Calculated properties

formula & space group & theory & formation energy [eV atom⁻¹] \\
\hline
InSc₂YN₄ & Cmmm & PET-OMAD-S+D3(BJ) (machine-learned potential) & -1.54 \\
PdAuHg & P4mm & r2SCAN & -0.12 \\
AuMg₆Sb₂ & P6₃/mcm & r2SCAN & -0.04 \\
Cd₂MgSe₃ & P3m1 & PW91 & -0.85 \\
MoVKO₆ & Cm & r²SCAN+rVV10 & -2.36 \\
Al₃InSb₄ & Pmm2 & PBE & -0.15 \\
Ta₂SrNa₂O₇ & I4/mmm & r2SCAN & -2.96 \\
SnInAuPd₂ & P3m1 & r2SCAN & -0.41 \\
Sn₄Ni₅CoTi₄ & I-42m & PBEsol & -0.47 \\
Ga₂ZnPtLi₂ & P-3m1 & r2SCAN & -0.49 \\
Be₃Cu₂Ti & P6/mmm & PBEsol & -0.17 \\
IrNi₃O₆ & R3 & r²SCAN+U & -1.07 \\
manganese fluorosilicate & Pnn2 & r²SCAN+U & -3.26 \\
NaAl(SO4)2 & C2/m & r2SCAN & -2.01 \\
Au₂IBr & C2/m & r²SCAN+D4 & -0.06 \\
Ag₂Ca₃NaAs₃ & Amm2 & PBE & -0.82 \\